Computed values

[DFT-PBEsol] GeSi3 (space group P3m1): unit-cell volume = 82.92 Å³, number of formula units Z = 1
[DFT-PBE] La2AgIn (space group Fm-3m): cell volume = 479.8 Å³, number of formula units Z = 4
[r2SCAN+rVV10] Sm8Bi (space group I4/mmm): unit cell volume (18 atoms) = 582.7 Å³
[SevenNet-l3i5 (machine-learned potential)] LaAgZn2 (space group Pnma): conventional cell volume (Z = 4) = 345.3 Å³